Within r2SCAN+rVV10, half-Heusler MnPtSn is found to have an E_form of -0.5 eV atom⁻¹.